SrIn3Sn in Cmcm, #63 was studied in DFT (r2SCAN) (remark: elastically unstable), where its C44 equals 14.0 GPa, its C55 equals -7.2 GPa and its C66 equals 1.5 GPa. YZr2InN in P4/mmm, #123 was studied in DFT (r2SCAN), where its C11 equals 194 GPa, its C12 equals 131 GPa, its C13 equals 73.7 GPa, its C33 equals 183 GPa, its C44 equals 59.4 GPa and its C66 equals 42.6 GPa. Ba2MgIn2Bi4 in C2/m, #12 was studied in r²SCAN+rVV10, where its C44 equals 17.2 GPa, its C55 equals 23.1 GPa, its C66 equals 20.8 GPa, its C15 equals -1.1 GPa, its C25 equals -4.2 GPa and its C35 equals -2.2 GPa. Within DFT (r2SCAN), LaYZnGa in F-43m is found to have a C11 of 93.1 GPa, a C12 of 43.9 GPa and a C44 of 47.7 GPa.